DFT results

Compound  Space group  Theory  Remark  E_f [eV per atom]  experimental value
zinc blende indium arsenide  -  DFT-PBE  -  -0.24  formation enthalpy -58.6 kJ/mol (298 K)
ordered Ba0.25Ca0.75Se  Imma  DFT (LDA)  doubtful: it includes the strain energy of another functional's geometry  -2.13  -
VNbTi2O8  Imm2  DFT-PBEsol  -  -2.83  -
Mn2RuSi  F-43m  hybrid DFT (HSE06)  -  -0.28  -
V2BaNaO5  P4/mmm  DFT (r2SCAN)  -  -2.57  -
Sn2ZrS5Se  Cm  r2SCAN+rVV10  -  -0.94  -
PtMo5Nb6  Immm  DFT (r2SCAN)  -  -0.23  -
PuAuCsTe3  P21/m  r2SCAN+rVV10  -  -1.02  -